Calculated properties

Formula & Symmetry & System & Theory & Result \\
\hline
Pt$_{6}$ZnSb & No. 123 & C$_{i}^{×}$ defect, 32-atom host supercell & SOGGA & average DOS within approximately ±0.4 eV of the Fermi level 0.422 states/eV per atom \\
FeSb$_{2}$O$_{6}$ & No. 136 & V$_{O}^{×}$ defect (site 1 of 2), 36-atom host supercell & optPBE-vdW & average DOS within approximately ±0.4 eV of the Fermi level 0.243 states/eV per atom; spin polarisation of the electronic states near the Fermi level -71.13 %; net spin magnetisation per cell 17.08 μB; max. atomic spin moment m$_{s}$ 3.743 μB \\